DFT results

Task: estimate the DFT-HSE06 result for MgCdZn3S5 (No. 160) (+2% uniaxial strain along [1-100]).
Answer: computed smallest direct gap 2.830 eV